Computed values

r2SCAN+rVV10 predicts that InAlS2 [C2/m] has a mean vibrational wavenumber of the In sublattice of 82 cm⁻¹, a mean vibrational wavenumber of the Al sublattice of 338 cm⁻¹ and a mean vibrational wavenumber of the S sublattice of 249 cm⁻¹.